Simulation summary

Ca11GaP9 (space group Iba2, no. 45) by DFT (r2SCAN) => distance to the convex hull 0.0 meV atom⁻¹, atomization energy per atom 3.98 eV atom⁻¹, ρ_calc 2.74 g/cc
AgBaCl8Sr2 (space group P-1, no. 2) by r2SCAN+rVV10 => distance to the convex hull 61 meV atom⁻¹, atomization energy per atom 3.96 eV atom⁻¹, ρ_calc 3.44 g/cc
Al2BaO6Te (space group C2/c, no. 15) by DFT (r2SCAN) => distance to the convex hull 96 meV atom⁻¹, atomization energy per atom 5.46 eV atom⁻¹, ρ_calc 4.61 g/cc, E_form (SOC) -2.605 eV atom⁻¹
As2P (space group C2/m, no. 12) by r2SCAN+rVV10 => distance to the convex hull 68 meV atom⁻¹, atomization energy per atom 3.16 eV atom⁻¹, ρ_calc 3.90 g/cc
RaSr3Br8 (space group I4/mmm) by r2SCAN+rVV10 => distance to the convex hull 33 meV atom⁻¹, atomization energy per atom 4.03 eV atom⁻¹, ρ_calc 4.47 g/cc, E_form (SOC) -2.410 eV atom⁻¹
Ac2O6Ru (space group P21/c, no. 14) by DFT (r2SCAN) => distance to the convex hull 17 meV atom⁻¹, atomization energy per atom 5.92 eV atom⁻¹, ρ_calc 7.68 g/cc, E_form (SOC) -2.543 eV atom⁻¹
C20H24N8O6S6 (space group P-1, no. 2) by r2SCAN+rVV10 => distance to the convex hull 206 meV atom⁻¹, atomization energy per atom 4.66 eV atom⁻¹, ρ_calc 1.67 g/cc
Na3PrPm2S6 (space group C2/m) by DFT (r2SCAN) (remark: 4f levels left out) => distance to the convex hull 1 meV atom⁻¹, ρ_calc 3.93 g/cc
Cs3F8Pa (space group C2/c, no. 15) by DFT (r2SCAN) => distance to the convex hull 0.0 meV atom⁻¹, atomization energy per atom 4.93 eV atom⁻¹, ρ_calc 4.82 g/cc, E_form (SOC) -3.651 eV atom⁻¹
AlNa3O8P2 (space group C2/m, no. 12) by DFT (r2SCAN) => distance to the convex hull 0.0 meV atom⁻¹, atomization energy per atom 5.21 eV atom⁻¹, ρ_calc 3.15 g/cc
BeCaCl5Na (space group C2/c, no. 15) by r2SCAN+rVV10 => distance to the convex hull 39 meV atom⁻¹, atomization energy per atom 3.92 eV atom⁻¹, ρ_calc 2.11 g/cc
AlF8Hg2Na (space group C2/m, no. 12) by DFT (r2SCAN) => distance to the convex hull 52 meV atom⁻¹, atomization energy per atom 3.61 eV atom⁻¹, ρ_calc 5.98 g/cc, E_form (SOC) -2.552 eV atom⁻¹